{"formula": "SnGeTe2 (100) surface", "sg": "No. 62", "case": "terminated by 2 Te over Sn", "xc": "r2SCAN+rVV10", "surface energy [J/m2]": 0.37}
{"formula": "Ba4Bi2O (100) surface", "sg": "No. 107", "case": "13.0 Å thick layer", "xc": "SevenNet-0 (machine-learned potential)", "surface energy [J/m2]": 0.33}